First-principles data

PBEsol predicts that Mn$_5$Ga$_2$Si (#139) has an a-axis resistivity at 300 K of 26 μΩ-cm and a c-axis resistivity at 300 K of 23 μΩ-cm.
r2SCAN gives TbPtIn (P-62m) an a-axis resistivity at 300 K of 76 μΩ-cm and a c-axis resistivity at 300 K of 29 μΩ-cm.